First-principles data

| Crystal | Space group | System | Theory | Remark | Result |
|---|---|---|---|---|---|
| pyrochlore Gd2Ru2O7 | - | - | r²SCAN | - | shear modulus 91.9 GPa; Young's modulus 240 GPa; Poisson ratio 0.31; density 7.79 g/cm³; hydrostatic bulk modulus 206 GPa; universal anisotropy index 0.00 |
| BiMn6O8(PO4) | F-43m | - | r²SCAN+U | - | field gradient Vzz (Bi) 0.00 ×10²¹ V/m²; field gradient Vzz (Mn) 5.45 ×10²¹ V/m²; field gradient's asymmetry (Mn) 0.07; quadrupole coupling size (Mn) 43.5 MHz; highest NQR line (Mn) 13.0 MHz; field gradient Vzz (P) 0.00 ×10²¹ V/m² |
| tetragonal PbSe2 | I4/mcm | P = 1.5 GPa | GGA-PBEsol | - | volume 25.5 Å³ per atom |
| NaLaSe2 | R-3m | - | r²SCAN | - | density 4.66 g/cm³; energy above competing phases -61 meV/atom; cohesive energy 4.55 eV/atom |
| K2HAt | Pnma | - | r²SCAN+rVV10 | - | mean Bader charge (K) 0.80 e; mean Bader charge (H) -0.77 e; mean Bader charge (At) -0.82 e |
| cubic LaH2(110)/X1-La2SiO5(010) | - | - | r²SCAN+rVV10 | this method failed a lab check: work of separation | work of separation 0.844 J/m² |
| orthorhombic Lu(SH)S | Cmc2_1 | - | r²SCAN+rVV10 | - | energy above hull 27 meV/atom; cohesive energy 4.77 eV/atom; density 4.61 g/cm³ |
| CoF2 | P42/mnm | at 300 K | r²SCAN+U | - | lattice thermal conductivity within one 100 nm grain (a) 6.6 W/(m K); lattice thermal conductivity within one 100 nm grain (b) 6.6 W/(m K); lattice thermal conductivity within one 100 nm grain (c) 11 W/(m K) |
| SnSiGe2 | Amm2 | - | r²SCAN | - | calculated band gap 0.19 eV |
| Mg2SnGeN4 | Pmn21 | - | HSE | - | electronic permittivity 4.87; refractive index 2.21; birefringence 0.139; reflectance below the gap 0.142; electronic polarisability 13.7 Å³ per formula unit |
| C12H12O4 | C2/m | - | HSE06+D3(BJ) | without LO-TO splitting | highest zone-center phonon 3190 cm⁻¹ |
| trigonal NaNd(SO4)2·H2O | P3_121 | - | r²SCAN | - | nearest neighbours (H–O) 0.97 Å; nearest neighbours (S–O) 1.47 Å; nearest neighbours (Na–O) 2.44 Å; nearest neighbours (Nd–O) 2.46 Å |
| tetragonal Mg7Cd8SnSi16P32 | P-4 | - | r²SCANh | - | volume 21.1 Å³ per atom |
| rhombohedral Cs2MgU3O12 | R-3m | - | r²SCAN | - | mean Bader charge (Cs) 0.92 e; mean Bader charge (Mg) 1.78 e; mean Bader charge (U) 3.03 e; mean Bader charge (O) -1.06 e |
| tetragonal Zr5VAu2 | P-4m2 | - | r²SCAN | - | magnetic moment 0.00 μB per atom |
| tetragonal HfRhPtZn | I-4m2 | neutral Pt vacancy (V_Pt), 32-atom cell, μ_i = μ_i(pure element) | GGA-PBEsol | - | formation energy 3.06 eV |